{"formula": "Hf5NbAu2", "sg": "P-4m2", "xc": "PET-OMAD-S (machine-learned potential)", "unit cell volume [Å³]": 154.6, "number of formula units Z": 1, "volume per atom [Å³]": 19.32}
{"formula": "NiTaNb2W4", "sg": "C2/m", "xc": "DFT-r2SCAN", "volume of the unit cell [Å³]": 257.2, "number of formula units Z": 2, "volume per atom [Å³]": 16.07}
{"formula": "MgIn2Te2O10", "sg": "P42/mnm", "xc": "HSE06+D3", "unit cell volume (30 atoms) [Å³]": 345.6}
{"formula": "Ag2ZnSiH8", "sg": "P3m1", "xc": "PBE+D3(BJ)", "unit-cell volume [Å³]": 161.3, "number of formula units Z": 1, "volume per atom [Å³]": 13.44}